{"formula": "Pb4Se2STe", "sg": "Cmmm", "xc": "r2SCAN-L", "volume of the unit cell [Å³]": 483.3, "number of formula units Z": 2, "volume per atom [Å³]": 30.20}
{"formula": "Ga3In3P2Sb3As", "sg": "P1", "xc": "MACE-MPA-0+D3(BJ) (machine-learned potential)", "volume of the unit cell [Å³]": 330.3, "number of formula units Z": 1}
{"formula": "Li4SrTe2Br2", "sg": "P4/mmm", "xc": "PBE+D3(BJ)", "volume of the unit cell [Å³]": 253.3, "number of atoms in the cell": 9}
{"formula": "IrNaKCl6", "sg": "P-31c", "xc": "r2SCAN+rVV10", "volume of the unit cell (18 atoms) [Å³]": 492.1}
{"formula": "Zn2TeCl2", "sg": "P212121", "xc": "r2SCAN+D4", "volume of the unit cell (Z = 4) [Å³]": 514.2}
{"formula": "SnFe2Sr2BaO9", "sg": "P-3m1", "xc": "DFT (r2SCAN)", "volume of the unit cell [Å³]": 184.0, "number of atoms in the cell": 15}
{"formula": "TaSiC2", "sg": "P-4m2", "xc": "DFT-PBEsol", "volume of the unit cell (Z = 1) [Å³]": 48.91, "volume per atom [Å³]": 12.23}
{"formula": "GeSi7", "sg": "P-43m", "xc": "DFT-PBE", "volume of the unit cell [Å³]": 167.1, "number of formula units Z": 1}
{"formula": "C15 Ir2Y", "xc": "DFT-PBEsol", "volume of the unit cell (24 atoms) [Å³]": 420.8}
{"formula": "MoTa3Si2", "sg": "Cmmm", "xc": "PET-OMAD-S (machine-learned potential)", "volume of the unit cell [Å³]": 187.3, "number of formula units Z": 2}
{"formula": "AlAu", "sg": "P4/nmm", "xc": "r2SCAN+SOC", "volume of the unit cell [Å³]": 66.49, "number of formula units Z": 2}
{"formula": "Ba3Sn2O7", "sg": "I4/mmm", "xc": "DFT (r2SCAN)", "volume of the unit cell [Å³]": 371.0, "number of atoms in the cell": 24}
{"formula": "TiSnMg2O6", "sg": "Pmm2", "xc": "DFT (r2SCAN)", "volume of the unit cell [Å³]": 131.5, "number of formula units Z": 1}
{"formula": "RuIr", "sg": "P3m1", "xc": "SevenNet-l3i5 (machine-learned potential)", "volume of the unit cell [Å³]": 85.34, "number of formula units Z": 3}
{"formula": "AlSF7", "sg": "P-1", "xc": "r2SCAN+rVV10", "volume of the unit cell [Å³]": 235.6, "number of atoms in the cell": 18}
{"formula": "Th2GeH3", "sg": "P-3m1", "xc": "DFT (r2SCAN)", "volume of the unit cell (Z = 1) [Å³]": 96.30, "volume per atom [Å³]": 16.05}
{"formula": "PbOsTaLi", "sg": "F-43m", "xc": "DFT (LDA)", "volume of the unit cell (Z = 4) [Å³]": 253.1, "volume per atom [Å³]": 15.82}
{"formula": "1T-platinum ditelluride", "xc": "DFT (r2SCAN)", "volume of the unit cell [Å³]": 78.22, "number of formula units Z": 1}
{"formula": "Sr8Ir4CoPt3", "sg": "R3m", "xc": "SevenNet-l3i5 (machine-learned potential)", "volume of the unit cell (hexagonal axes, Z = 3) [Å³]": 1636}
{"formula": "HfRh4Zn2Ga", "sg": "P4/mmm", "xc": "DFT (r2SCAN)", "volume of the unit cell (8 atoms) [Å³]": 113.5}
{"formula": "caesium bismuth bromide perovskite", "xc": "SevenNet-l3i5 (machine-learned potential)", "volume of the unit cell (14 atoms) [Å³]": 593.2}
{"formula": "magnesium germanium nitride", "sg": "P3m1", "xc": "PBE+D3", "volume of the unit cell [Å³]": 48.85, "number of formula units Z": 1}
{"formula": "SnAu2Sb", "sg": "Pmmn", "xc": "DFT (r2SCAN)", "volume of the unit cell (Z = 2) [Å³]": 187.0}
{"formula": "Ti2CdCaO6", "sg": "P21/m", "xc": "r2SCANh", "volume of the unit cell [Å³]": 219.4, "number of formula units Z": 2}
{"formula": "CoIr6Si7", "sg": "P4/mmm", "xc": "DFT-PBEsol", "volume of the unit cell [Å³]": 177.9, "number of formula units Z": 1}
{"formula": "Ca4N2HI", "sg": "R-3m", "xc": "DFT-PBEsol", "volume of the unit cell (hexagonal axes) [Å³]": 450.0, "number of formula units Z": 3}
{"formula": "In2Al5As4Sb3", "sg": "R3m", "xc": "PET-MAD-S 1.6 (machine-learned potential)", "volume of the unit cell (hexagonal axes, Z = 3) [Å³]": 1138}
{"formula": "Zn2Cu3Sb", "sg": "P-3m1", "xc": "r2SCAN+SOC", "volume of the unit cell (Z = 1) [Å³]": 90.01}
{"formula": "HfAc2N2O2", "sg": "I4/mmm", "xc": "mBEEF", "volume of the unit cell [Å³]": 227.1, "number of atoms in the cell": 14}
{"formula": "Sn2ZrTiS8", "sg": "C2/m", "xc": "DFT-PBEsol", "volume of the unit cell [Å³]": 533.0, "number of formula units Z": 2}
{"formula": "MoHgF6", "sg": "P63/mmc", "xc": "PET-OMat-S (machine-learned potential)", "remark": "doubtful: it relaxed to a cell whose proportions differ from the given one's by over 8%", "volume of the unit cell [Å³]": 398.6, "number of formula units Z": 2, "volume per atom [Å³]": 24.91}
{"formula": "Ca3ScNi8", "sg": "R3m", "xc": "DFT (r2SCAN)", "volume of the unit cell (hexagonal axes) [Å³]": 525.2, "number of atoms in the cell": 36}